Computed values

K2ZrWO6 (No. 225) was studied in DFT-HSE06, where its volume of the unit cell (Z = 4) equals 521.9 Å³ and its volume per atom equals 13.05 Å³.
CdSr4O5 (No. 12) was studied in PET-MAD-S 1.6 (machine-learned potential), where its cell volume equals 325.4 Å³, its number of formula units Z equals 2 and its volume per atom equals 16.27 Å³.
Ga2TeSe (P63mc) was studied in DFT (LDA), where its unit cell volume equals 209.7 Å³ and its number of formula units Z equals 2.
TaZrSe2 (No. 194) was studied in AM05, where its volume of the conventional unit cell (8 atoms) equals 166.7 Å³.